Crystal	Space group	Method	net magnetization [T]	Spin polarization at the Fermi level [%]
Sc3Hf3MnTe2	P-62m	r2SCAN	0.19	3